DFT results

Task: estimate the r²SCAN result for ZrTa₆B₁₄ (P6/m, No. 175).
Answer: volume of the conventional unit cell 194.5 Å³ and number of formula units Z 1